{"compound": "Mg2CoZn3", "space_group": "R-3m", "system": "(02-21) surface", "method": "r2SCAN", "work function [eV]": 4.02}
{"compound": "(100)-oriented Al₃Ru₄B₂ surface", "space_group": "No. 123", "system": "Ru₂Al termination above Al", "method": "r2SCAN", "work function [eV]": 4.46}
{"compound": "(111)-oriented Cr3Si-type V₃Ge surface", "system": "Ge termination above 3 V", "method": "r2SCAN", "work function [eV]": 4.11}
{"compound": "(011)-oriented Ti₄GeSi₇ surface", "space_group": "No. 24", "system": "TiSi₂ termination above TiGeSi", "method": "r2SCAN", "work function [eV]": 4.24}
{"compound": "AcGe2", "space_group": "I41/amd", "system": "(110) surface", "method": "r2SCAN", "work function [eV]": 3.40}
{"compound": "(001)-oriented Zn₃ScMg surface", "space_group": "No. 63", "system": "6.5 Å thick", "method": "WC", "work function [eV]": 4.19}
{"compound": "(100)-oriented FeMnYSi₂ surface", "space_group": "No. 119", "system": "3.8 Å thick", "method": "mBEEF", "remark": "doubtful", "work function [eV]": 3.90}
{"compound": "(101)-oriented Mn₁₂Tm surface", "space_group": "No. 119", "system": "Mn termination above TmMn₂", "method": "r2SCAN", "work function [eV]": 3.83}
{"compound": "Ti₂PSe₂", "space_group": "No. 166", "system": "free-standing 2D crystal, 3-layer stack", "method": "LDA", "work function [eV]": 5.54}
{"compound": "(001)-oriented FeMgY₂C surface", "space_group": "No. 123", "system": "a half layer of MgFe termination above Y₂C", "method": "r2SCAN", "work function [eV]": 3.47}
{"compound": "Nd2Co3Al9", "space_group": "Cmcm", "system": "(310) surface, no spin", "method": "r2SCAN", "work function [eV]": 3.33}
{"compound": "hcp Co", "space_group": "P63/mmc", "system": "(20-21) surface", "lab value": "Co (P63/mmc): work function = 5 eV (approximate mid-value of reported values)", "method": "r2SCAN", "work function [eV]": 4.70}
{"compound": "ScFeGe", "space_group": "P-62m", "system": "(10-10) surface, ending in Sc over Ge", "method": "r2SCAN", "work function [eV]": 3.14}
{"compound": "(111)-oriented Ga₂Ni₁₂CoSb surface", "space_group": "No. 139", "method": "r2SCAN", "work function [eV]": 4.82}
{"compound": "Ti3B2", "space_group": "P4/mbm", "system": "(001) surface, ending in 2 Ti over TiB2", "method": "r2SCAN", "work function [eV]": 3.85}
{"compound": "(103)-oriented Zn₄Cu₄Sr₃ surface", "space_group": "No. 71", "method": "r2SCAN", "work function [eV]": 2.82}
{"compound": "(101̄1)-oriented Hg₅Se₄S surface", "space_group": "No. 160", "system": "a half layer of Hg termination above Se, Hg and S", "method": "r2SCAN+rVV10", "work function [eV]": 4.49}
{"compound": "Hf₂O", "system": "(001) surface slab, approximately 8 Å thick", "method": "HSE06", "work function [eV]": 3.28}
{"compound": "(021)-oriented AuNiF surface", "space_group": "No. 36", "system": "F termination above Ni", "method": "r2SCAN", "work function [eV]": 6.26}
{"compound": "Nb3Bi", "space_group": "Pm-3n", "system": "(211) surface, ending in Nb over NbBi", "method": "r2SCAN", "work function [eV]": 3.78}
{"compound": "La₂MgP₂", "system": "(100) surface slab, about 12 Å thick, orientation given in the ordered crystal's axes, with scandium in place of the outermost lanthanum", "method": "r2SCAN", "work function [eV]": 3.35}
{"compound": "In2Te", "space_group": "P-3m1", "system": "(10-10) surface", "method": "r2SCAN", "work function [eV]": 3.81}
{"compound": "(101)-oriented In₄GeS₃ surface", "space_group": "No. 139", "system": "InS termination above InS and InS", "method": "r2SCAN", "work function [eV]": 4.36}
{"compound": "(001)-oriented Pt₂Sc surface", "space_group": "No. 141", "method": "r2SCAN", "work function [eV]": 4.48}